Computed values

compound, symmetry, functional, result
Ge3 Mo1 Si1 V1, #8, r2SCAN, unit-cell volume (Z = 4) 343.7 Å³; volume per atom 14.32 Å³
As2 Sr3, #71, r2SCAN, unit cell volume 404.0 Å³; number of atoms in the cell 10
Ge3C, P3m1, LDA, unit cell volume (Z = 2) 130.0 Å³; volume per atom 16.24 Å³
Si1 V5, #65, PBEsol, volume of the conventional unit cell 154.4 Å³; number of atoms in the cell 12
hcp Sc, -, PBE, conventional cell volume (2 atoms) 49.31 Å³
Mg2Hg4STe5, P3m1, PET-OMAD-S (machine-learned potential), unit cell volume 389.8 Å³; number of atoms in the cell 12; volume per atom 32.48 Å³
calomel (HgCl), -, MACE-MPA-0+D3(BJ) (machine-learned potential), cell volume V 226.2 Å³; number of atoms in the cell 8; volume per atom 28.27 Å³
Au1 Pd5, #65, r²SCAN+rVV10, unit cell volume 182.2 Å³; number of atoms in the cell 12; volume per atom 15.18 Å³
1T-HfSe2, P-3m1, rev-vdW-DF2, cell volume V (3 atoms) 74.48 Å³; volume per atom 24.83 Å³
Ba2 Sb2 Zn1, #72, PBEsol, unit cell volume (20 atoms) 692.4 Å³; volume per atom 34.62 Å³
Ir3 Rh1 V12, #202, MACE-MPA-0 (machine-learned potential), conventional cell volume 858.9 Å³; number of formula units Z 4
Li5 N4 Re1, #59, r2SCAN, conventional cell volume (Z = 2) 215.8 Å³; volume per atom 10.79 Å³
Bi2 O6 W1, #42, HSE06, conventional cell volume (36 atoms) 511.2 Å³
Al1 Li1 N8 Si3 W2, #194, r2SCAN, unit cell volume 628.2 Å³; number of atoms in the cell 60; volume per atom 10.47 Å³
Ga3 Ge1 Sc4, #44, r2SCAN, unit cell volume 314.2 Å³; number of atoms in the cell 16
Cs2NaCu2Cl6, C2/m, r²SCAN+rVV10, cell volume V 616.2 Å³; number of formula units Z 2
Co1 Pd3 Sc4, #123, r2SCAN, cell volume V 138.6 Å³; number of formula units Z 1
Hf1 N2 Si1 Zr4, #187, PBEsol, volume of the conventional unit cell (8 atoms) 129.9 Å³
Ag4 Cu1, #12, r2SCAN, unit cell volume (20 atoms) 322.5 Å³
Ir1 Si1 Sr1, #198, PBEsol, unit cell volume (Z = 4) 267.1 Å³; volume per atom 22.25 Å³
Y3InN2, P63/mmc, r2SCAN, cell volume (12 atoms) 227.4 Å³
Mg3ZrAu4, Im-3m, PBEsol, cell volume 288.1 Å³; number of atoms in the cell 16
Cu1 Se2, #194, HSE06, cell volume 125.5 Å³; number of atoms in the cell 6
Ba2 Cs2 O4 Sr1, #156, r²SCAN+rVV10, conventional cell volume 209.2 Å³; number of atoms in the cell 9; volume per atom 23.24 Å³